1. TiCrAs [P-62m, hexagonal]: r2SCAN with spin–orbit coupling orbital moment per Ti atom (M ∥ c) -0.007 μ_B, orbital magnetic moment of titanium with spins along the a axis -0.009 μ_B
2. V2NiRh5 [I4/mmm]: r2SCAN with spin–orbit coupling orbital moment per V atom (M ∥ c) -0.002 μ_B, orbital moment per Ni atom (M ∥ c) 0.029 μ_B, orbital magnetic moment of vanadium with spins along the a axis -0.004 μ_B
3. VFe4Pt [F-43m, cubic]: r2SCAN with spin–orbit coupling orbital magnetic moment of vanadium with spins along the a axis -0.016 μ_B, orbital magnetic moment of iron with spins along the a axis 0.051 μ_B, orbital magnetic moment of platinum with spins along the a axis 0.094 μ_B
4. HfCrMn [Imma, orthorhombic]: r2SCAN with spin–orbit coupling orbital magnetic moment of chromium with spins along the a axis -0.061 μ_B, orbital moment per Cr atom (M ∥ c) -0.051 μ_B
5. Mn2Co2NiPtAl2 [P-4m2, tetragonal]: r2SCAN with spin–orbit coupling orbital moment per Ni atom (M ∥ c) 0.026 μ_B, orbital moment per Pt atom (M ∥ c) 0.027 μ_B, orbital magnetic moment of nickel with spins along the a axis 0.027 μ_B, orbital magnetic moment of platinum with spins along the a axis 0.029 μ_B
6. TiNi4P2 [P42/mnm, tetragonal]: r2SCAN with spin–orbit coupling orbital moment per Ni atom (M ∥ c) 0.003 μ_B, orbital magnetic moment of titanium with spins along the a axis 0.000 μ_B, orbital magnetic moment of nickel with spins along the a axis 0.006 μ_B
7. Y2Co3Ge [R-3m, rhombohedral]: r2SCAN with spin–orbit coupling orbital moment per Y atom (M ∥ c) -0.003 μ_B, orbital moment per Co atom (M ∥ c) 0.074 μ_B, orbital magnetic moment of cobalt with spins along the a axis 0.076 μ_B
8. TiVS2 [Pmma, orthorhombic]: r2SCAN with spin–orbit coupling V orbital moment for magnetization along the b axis -0.022 μ_B